Task: estimate the r2SCAN+rVV10 result for Bi₃TeS₂ [P3̄m1].
Answer: permittivity at 633 nm (ε1) 22 and permittivity at 633 nm (ε2) 16

Task: estimate the r2SCAN+rVV10 result for BiSc₄Sb₂Te [P2/m].
Answer: permittivity at 633 nm (ε1) 9.7 and permittivity at 633 nm (ε2) 12

Task: estimate the r2SCAN result for K3Ag2F7 [Ccce].
Answer: permittivity at 633 nm (ε1) -1.1 and permittivity at 633 nm (ε2) 0.48

Q: What does r2SCAN give for Sc3NiRh2 [P4/mmm]?
A: The permittivity at 633 nm (ε1) is -4.6 and the permittivity at 633 nm (ε2) is 9.4.

Task: estimate the r2SCAN result for PdSbS [Pca2₁].
Answer: permittivity at 633 nm (ε1) 4.7 and permittivity at 633 nm (ε2) 18

Q: What does r2SCAN give for Zn₂Pd₈Ti [C2/m]?
A: The permittivity at 633 nm (ε1) is -9.7 and the permittivity at 633 nm (ε2) is 32.

Q: What does r2SCAN give for Zr2Pd2Cu [P4/mbm]?
A: The permittivity at 633 nm (ε1) is 0.77 and the permittivity at 633 nm (ε2) is 17.

Q: What does r2SCAN give for Zn₄Mg₇Ba₃ [C2/m]?
A: The permittivity at 633 nm (ε1) is -12 and the permittivity at 633 nm (ε2) is 14.

Q: What does r2SCAN give for ScNiRhGa [F-43m]?
A: The permittivity at 633 nm (ε1) is -0.05 and the permittivity at 633 nm (ε2) is 13.

Task: estimate the r2SCAN result for GaAgFe [P4/nmm].
Answer: permittivity at 633 nm (ε1) -1.8 and permittivity at 633 nm (ε2) 17

Task: estimate the r2SCAN+U result for CaCu3Ni4O12 [Im-3].
Answer: permittivity at 633 nm (ε1) 1.3 and permittivity at 633 nm (ε2) 8.1

Q: What does r2SCAN give for InY₃O [C2/c]?
A: The permittivity at 633 nm (ε1) is 0.40 and the permittivity at 633 nm (ε2) is 14.

Task: estimate the r2SCAN result for GaZnRh₂ [Pmma].
Answer: permittivity at 633 nm (ε1) 1.7 and permittivity at 633 nm (ε2) 17

Task: estimate the r2SCAN result for LaPd2Ga2 [P4/nmm].
Answer: permittivity at 633 nm (ε1) -9.2 and permittivity at 633 nm (ε2) 13

Q: What does r2SCAN give for CrB-type TiB?
A: The permittivity at 633 nm (ε1) is 4.1 and the permittivity at 633 nm (ε2) is 16.

Task: estimate the r2SCAN result for MgRuRh6 [P4/mmm].
Answer: permittivity at 633 nm (ε1) -32 and permittivity at 633 nm (ε2) 39

Task: estimate the r2SCAN+rVV10 result for VOSe [P3m1].
Answer: permittivity at 633 nm (ε1) 6.4 and permittivity at 633 nm (ε2) 6.8

Q: What does r2SCAN give for Ni5P4 [P63mc]?
A: The permittivity at 633 nm (ε1) is 1.9 and the permittivity at 633 nm (ε2) is 22.

Q: What does r2SCAN give for InNb₄Ta [C2/m]?
A: The permittivity at 633 nm (ε1) is -1.3 and the permittivity at 633 nm (ε2) is 23.

Q: What does r2SCAN give for BiInAu₂ [Pmmn]?
A: The permittivity at 633 nm (ε1) is -22 and the permittivity at 633 nm (ε2) is 19.

Q: What does r2SCAN give for SnGaMg [I4mm]?
A: The permittivity at 633 nm (ε1) is -40 and the permittivity at 633 nm (ε2) is 31.

Task: estimate the r2SCAN result for RhRuNiV [Pmmm].
Answer: permittivity at 633 nm (ε1) -16 and permittivity at 633 nm (ε2) 53

Q: What does r2SCAN+rVV10 give for CaSb₃ [C2/m]?
A: The permittivity at 633 nm (ε1) is 16 and the permittivity at 633 nm (ε2) is 26.

Q: What does r2SCAN give for RuNb₅Ta₂ [Pbam]?
A: The permittivity at 633 nm (ε1) is -4.2 and the permittivity at 633 nm (ε2) is 25.